First-principles data

formula & symmetry & functional & result \\
\hline
CaCuAl4Ge2 & R-3m & BEEF-vdW & conventional cell volume (hexagonal axes, Z = 3) 476.1 Å³ \\
AlCY & Cmcm & r2SCAN & conventional cell volume 196.1 Å³; number of atoms in the cell 12 \\
F2KO2 & C2/m & HSE06 & conventional cell volume (Z = 2) 170.2 Å³; volume per atom 17.02 Å³ \\
FrAuS2 & Cmcm & r²SCAN+rVV10 & conventional cell volume 610.6 Å³; number of formula units Z 4 \\
BaHf2O6Sr & I-42m & MACE-MPA-0 (machine-learned potential) & conventional cell volume 288.5 Å³; number of formula units Z 2; volume per atom 14.42 Å³ \\
CsIrS2 & P63/mmc & PBEsol & conventional cell volume (8 atoms) 172.1 Å³ \\
La2Ru2Zn15 & R-3m & r2SCAN & conventional cell volume (hexagonal axes) 914.9 Å³; number of formula units Z 3 \\
KUO3 & Pm-3m & r2SCAN & conventional cell volume (5 atoms) 79.70 Å³ \\